First-principles data

| Compound | Symmetry | System | Theory | Remark | Result |
|---|---|---|---|---|---|
| Ba₃MgO₉Sb₂ | P6₃/mmc | Li_Mg | r2SCAN with HSE06 band edges | further charges may be stable | photoluminescence linewidth at room temperature for recombination of a conduction-band electron with the defect in charge state 0 0.65 eV |
| AuPrSn | P6₃mc | - | r2SCAN + SOC | The undoped crystal's own electrons and holes change the coefficient by 10 μV/K or more up to 10²⁰ per cm³ at 300 K, up to 10²⁰ at 600 K and up to 10²⁰ at 900 K, and the second set's often at heavier doping and lower temperature too. Those values, of which some even have their sign reversed, hang on the overlap, and on giving electrons and holes the same relaxation time. r2SCAN can close a real gap. In the DFT code and without spin-orbit coupling, HSE06 gives these bands no gap | σ/τ at zero doping and T = 300 K 39 ×10¹⁸ per Ω m s; σ/τ at zero doping and T = 600 K 44 ×10¹⁸ per Ω m s; σ/τ at zero doping and T = 900 K 48 ×10¹⁸ per Ω m s |
| I₂SSb₂Se | Pm | 2D form, thickness of 3 layers | HISS+SOC | doubtful | surface IP 5.9 eV |
| AlAsO4 | P3121 | - | r2SCAN meta-GGA | - | V_zz at the Al nucleus 0.72 ×10²¹ V/m²; asymmetry parameter η of the Al EFG tensor 0.57; Al quadrupolar coupling constant C_Q (absolute value) 2.56 MHz; frequency of the uppermost Al NQR line 0.726 MHz; V_zz at the As nucleus 1.37 ×10²¹ V/m²; asymmetry parameter η of the As EFG tensor 0.85 |
| TiTa2Nb2B6 | Cmmm | - | r2SCAN meta-GGA | - | ratio of absorption cross-section to particle volume for a small sphere suspended in water at wavelengths of 400 to 700 nm 13 μm²/μm³; ratio of absorption cross-section to particle volume for a small sphere suspended in water at wavelengths of 700 to 1350 nm 4.9 μm²/μm³ |
| PdTeI6 | C2/m | - | r2SCAN+rVV10 | - | iodine 5p band centre (filled states only, valence band top at zero) -2.08 eV |
| Bi₂Eu₂OSr₂ | I4/mmm | - | r2SCAN+rVV10 | - | CIE L* 63; a* (CIELAB colour) 1; b* value -6; chroma C* 6 |
| InGa5P3As3 | Pmm2 | neutral As-on-Ga antisite (next to 4 As), 24-atom cell, from the pure elements | r2SCAN meta-GGA | - | E_f 2.4 eV |
| Ag₇Cu | Fm-3m | - | SG4 | without LO-TO splitting | highest optical phonon frequency at Γ 197 cm-1 |
| TeO2 | Fdd2 | +1.5% shear strain between [100] and [010] | DFT (PBEsol) | doubtful: it relaxed to a cell whose proportions differ from the given one's by over 8% | lowest Γ-point phonon frequency excluding acoustic modes (imaginary reported as negative) 139.3 cm-1 |
| AuBr₃Rb | C2/m | mobile electrons | HSE06 + SOC | - | Seebeck coefficient (1e+18 cm⁻³ doping, 300 K) -456 μV/K; Seebeck coefficient (1e+19 cm⁻³ doping, 300 K) -258 μV/K; Seebeck coefficient (1e+20 cm⁻³ doping, 300 K) -71 μV/K; Seebeck coefficient (1e+21 cm⁻³ doping, 300 K) -22 μV/K |
| Ba4Se3S | R-3m | at 300 K | r2SCAN+rVV10 | - | a-axis κ_ph within one 100 nm crystallite 3.9 W/(m K); lattice thermal conductivity along the b axis within a single 100 nm grain 3.9 W/(m K); c-axis κ_ph within one 100 nm crystallite 3.5 W/(m K) |
| La2Y2CSb2 | I4/mmm | - | r2SCAN+rVV10 | - | V_zz at the C nucleus 0.77 ×10²¹ V/m²; asymmetry parameter η of the C EFG tensor 0.00; V_zz at the Sb nucleus -2.20 ×10²¹ V/m²; asymmetry parameter η of the Sb EFG tensor 0.00; Sb quadrupolar coupling constant C_Q (absolute value) 28.9 MHz; frequency of the uppermost Sb NQR line 8.68 MHz |
| D019 Ti3In | P63/mmc | - | r2SCAN meta-GGA | - | electrical resistivity of a square nanowire 8 nm wide at room temperature (r2SCAN, with any SOC correction) 58.9 uOhm cm; Drude momentum relaxation time of electrons at room temperature in r2SCAN, with any spin-orbit coupling correction included 13.5 fs; ρ_ph(77 K) from Ziman's resistivity formula 9.51 uOhm cm; unscreened plasma frequency (r2SCAN, spin-orbit corrected where applicable) 2.24 eV; (1/ρ)(dρ/dT) of the phonon-limited resistivity at room temperature in r2SCAN with any SOC correction 0.372 % per K; r2SCAN electrical resistivity anisotropy ratio (max/min, including any SOC correction) 2.31 |
| F₄Gd₃S₂ | I4/mmm | -3% strain applied along the [001] axis | HSE06 hybrid DFT | - | net magnetization 2.3 Bohr magnetons per atom |
| C₄H₁₀ClN | Pnma | - | r2SCAN+rVV10 | - | V_zz at the N nucleus 2.42 ×10²¹ V/m²; asymmetry parameter η of the N EFG tensor 0.98; N quadrupolar coupling constant C_Q (absolute value) 1.20 MHz; frequency of the uppermost N NQR line 1.19 MHz; V_zz at the Cl nucleus -3.08 ×10²¹ V/m²; asymmetry parameter η of the Cl EFG tensor 0.15 |